DFT results

1. Hg2BC2 (I4/mmm): PBEsol lowest optical phonon at the zone centre (negative if imaginary) 41.84 cm⁻¹
2. Ba2Ca2BiSbO (I4mm): r2SCAN with spin–orbit coupling (remark: The undoped crystal's own electrons and holes change the coefficient by 10 μV/K or more up to 10¹⁹ per cm³ at 600 K and up to 10¹⁹ at 900 K, and the second set's often at heavier doping and lower temperature too. Those values hang on the gap, and on giving electrons and holes the same relaxation time. r2SCAN usually makes a gap too narrow. HSE06 gives these bands a gap of 0.39 eV) undoped conductivity over relaxation time (300 K) 0.010 ×10¹⁸ per Ω m s, undoped conductivity over relaxation time (600 K) 0.28 ×10¹⁸ per Ω m s, undoped conductivity over relaxation time (900 K) 1.0 ×10¹⁸ per Ω m s
3. Ba₃RhSn₃ (C2/m), Mössbauer hyperfine parameters of 119Sn: r2SCAN mean isomer shift against CaSnO3 or SnO2 2.01 mm/s
4. ordered Hf₀.₅Zr₀.₅NiSi₂ (P4mm): HSE06 density of states within about 0.2 eV of the Fermi level 0.410 states/eV per atom
5. Mo₅SiP₄ (P6̄m2), spin-orbit: if heavy: r2SCAN resistivity at 300 K of a square wire 8 nm wide in r2SCAN, with any correction for spin-orbit coupling 20.6 μΩ cm
6. pyroxene CaZnGe₂O₆(010), outermost layer 2 O, subsurface Ca, from the bulk band edges: HSE06 surface electron affinity 3.73 eV
7. C in place of Ge or Si at the interface of NiSi0.5Ge0.5(010) on Si0.5Ge0.5(001), 1.62×10¹⁴ per cm²: r2SCAN (remark: another sort of site lies lower; an idealized interface; this method failed its lab check) electron barrier 0.52 eV, hole barrier 0.08 eV
8. Ca₃Pd₄Ge₄ (Immm), calculated at 300 K: r2SCAN median free path (heat carriers) 26 nm, median speed (heat carriers) 2.2 km/s, median lifetime (heat carriers) 11 ps
9. La3CoAl3Si2 (P-62m), (10-10) surface, 12.2 Å film: r2SCAN+rVV10 surface energy 1.22 J/m²
10. Si(NH₃)₂F₄·2NH₃ (Cmce): r2SCAN+rVV10 electron density of states mass 0.56 m_e, effective density of conduction states at 300 K 1e+19 per cm³, distance to the next conduction band 0.73 eV, hole mass 6.0 m_e, hole density of states mass 12 m_e, effective density of valence states at 300 K 1e+21 per cm³
11. 1T-titanium diselenide, Si at infinite dilution: r2SCAN+rVV10 (remark: it replaces Ti; with a chemical potential of -3.91 eV for the replaced atom) heat of solution from its element -0.73 eV
12. RbAgScCl6 (C2): r2SCAN+rVV10 field gradient Vzz (Sc) -1.87 ×10²¹ V/m², field gradient's asymmetry (Sc) 0.74, quadrupole coupling size (Sc) 9.93 MHz, highest NQR line (Sc) 2.00 MHz
13. Rb₂ReO₄ (C2/m): r2SCAN shifted to the HSE06 gap refractive index at long wavelengths 1.77, electronic permittivity 3.12, refractive index at 589 nm 1.83, birefringence at long wavelengths 0.087, birefringence at 589 nm 0.091, onset of direct absorption at 1 per μm 2.46 eV
14. YScGaGe (Amm2): r2SCAN states at the Fermi level 0.40 per eV per atom
15. Sc₃TiN₄ (Cmmm), neutral titanium vacancy, 32-atom supercell, elemental reference states: PBEsol defect formation energy 6.41 eV
16. InAl₇N₅AsP₂ (Pm), uniaxial [010] strain of -1%: r2SCAN (remark: without LO-TO splitting) top optical phonon 726 cm⁻¹
17. MnCrSb₂O₈ (Cmmm): HSE06 electronic permittivity 4.42, refractive index 2.10, birefringence 0.257, reflectance below the gap 0.126, electronic polarisability 16.8 Å³ per formula unit
18. LaPt₃Zn₂ (P6/mmm): r2SCAN shear modulus 72.0 GPa, Young's modulus 187 GPa, Poisson ratio 0.30, density 13.2 g/cm³, hydrostatic bulk modulus 154 GPa, universal anisotropy index 0.12
19. Y₂ZrGa₉ (P4/mmm): r2SCAN bulk modulus 82 GPa
20. Co₃Sn₇ (Im3̄m): PBEsol+DMFT at 600 K with a fixed double counting magnetic ions' share of the states at the poorer edge of the gap by DMFT, taken as 0 if there is no gap or a wide band sets it 0.00 %
21. tetragonal Nb₅Ge₃: r2SCAN density 8.50 g/cm³, energy above competing phases 13 meV/atom, cohesive energy 6.00 eV/atom, states at Fermi level 0.45 per eV per atom [lab value: density = 8.55 g/cm³ (W5Si3 type, X-ray density)]
22. C₁₂H₁₀CoN₆O₆ (P2₁/c): r2SCAN+rVV10 electron mass (at 12° from c) 1.6 m_e, electron mass (at 12° from the normal to the bc plane) 3.3 m_e
23. CdZnTe2 (Cm): r2SCAN+rVV10 elastic constant (C44) 22.4 GPa, elastic constant (C55) 19.2 GPa, elastic constant (C66) 13.8 GPa, elastic constant (C15) 2.2 GPa, elastic constant (C25) 5.3 GPa, elastic constant (C35) -7.7 GPa
24. MnB₂GeO₆ (R3̄), spins antiparallel between neighbouring (101̄1) planes: HSE06 largest spin moment on one atom 4.516 μB, energy relative to the ferromagnetic start -1.01 meV per Mn atom